DFT results

| Crystal | Symmetry | Method | Remark | Result |
|---|---|---|---|---|
| Eu2RhIrSn4 | Amm2 | DFT-r2SCAN | - | cell volume V (16 atoms) 370.9 Å³; volume per atom 23.18 Å³ |
| trigonal TiNbV₂N₄ | P3m1 | DFT-r2SCAN | - | volume of the conventional unit cell 87.69 Å³; number of atoms in the cell 8 |
| tetragonal Sc₈SbO₄(AsO₄)₇ | I4̄2m | DFT-r2SCAN | - | volume of the conventional unit cell 1124 Å³; number of atoms in the cell 96 |
| olivine Cd₂GeO₄ | - | revPBE | - | unit cell volume 412.4 Å³; number of atoms in the cell 28 |
| orthorhombic GaAlNP | Pmm2 | DFT-r2SCAN | - | unit cell volume (Z = 1) 60.48 Å³; volume per atom 15.12 Å³ |
| monoclinic CaAl₂O₄ | P2₁/m | SevenNet-0 (machine-learned potential) | - | volume of the unit cell 149.5 Å³; number of atoms in the cell 14 |
| cubic Cu₆In₂N | Fm3̄m | HISS | - | unit cell volume (Z = 4) 485.5 Å³; volume per atom 13.49 Å³ |
| SrMgInAl2 | Imm2 | DFT-PBEsol | - | unit cell volume (Z = 2) 242.9 Å³ |
| tetragonal CuBTe₂ | I4̄2d | r2SCAN+rVV10 | - | volume of the unit cell (Z = 4) 341.9 Å³; volume per atom 21.37 Å³ |
| Zn6NSbBi2 | Fm-3m | DFT-PBEsol | - | volume of the conventional unit cell 799.7 Å³; number of atoms in the cell 40; volume per atom 19.99 Å³ |
| Y6Zn4AlGa | C2/m | DFT-r2SCAN | - | unit-cell volume 548.2 Å³; number of atoms in the cell 24 |
| orthorhombic Cu₃Co | Cmmm | DFT (LDA) | - | unit-cell volume (8 atoms) 85.97 Å³ |
| hexagonal Fe₃Sn | P6₃/mmc | PET-OMat-S (machine-learned potential) | - | unit cell volume 111.1 Å³; number of formula units Z 2; volume per atom 13.89 Å³ |
| Cd3ZnS2Te2 | R3m | Stillinger-Weber (force field) | - | cell volume V (hexagonal axes, 24 atoms) 667.1 Å³ |
| trigonal WNbMo₄ | P3̄m1 | DFT-HSE06 | - | volume of the unit cell (Z = 1) 95.00 Å³ |
| tetragonal Cu₂CoGeSe₄ | I4̄2m | DFT-PBEsol | - | volume of the conventional unit cell 328.7 Å³; number of atoms in the cell 16 |
| rhombohedral GeTe | - | PW91 | - | volume of the unit cell (hexagonal axes) 167.6 Å³; number of formula units Z 3 |
| monoclinic C₄H₈CdO₆ | P2₁/c | r2SCAN+rVV10 | - | volume of the unit cell (76 atoms) 725.0 Å³ |
| monoclinic AsSCl | P2₁/m | vdW-DF3-opt1 | - | unit cell volume 136.3 Å³; number of formula units Z 2; volume per atom 22.71 Å³ |
| chalcopyrite CuGaSe₂ | I4̄2d | vdW-DF-C09 | - | volume of the unit cell (16 atoms) 357.5 Å³ |
| Rb6IBr5 | C2/m | DFT-PBEsol | - | unit cell volume 845.5 Å³; number of formula units Z 2 |
| tetragonal PrMnSi | P4/nmm | SevenNet-0 (machine-learned potential) | doubtful: it relaxed to a cell whose proportions differ from the given one's by over 8% | unit cell volume (6 atoms) 122.8 Å³ |
| tetragonal Zr₂AuAg | I4/mmm | DFT-PBEsol | - | unit cell volume (Z = 2) 150.9 Å³ |
| trigonal ZrTiNb₂Mn₈ | P3m1 | DFT-PBEsol | - | unit cell volume 154.1 Å³; number of atoms in the cell 12 |